Ni<sub>4</sub>LuB (P6/mmm) by r2SCAN → C<sub>11</sub> 294 GPa, C<sub>12</sub> 112 GPa, C<sub>13</sub> 126 GPa, C<sub>33</sub> 337 GPa, C<sub>44</sub> 78.4 GPa
ordered In<sub>0.5</sub>Al<sub>0.5</sub>Sb (I-42d) by r2SCAN+rVV10 → density ρ 5.05 g/cm^3, ΔE vs. competing phases -2 meV per atom, crystal binding energy relative to isolated atoms 3.22 eV per atom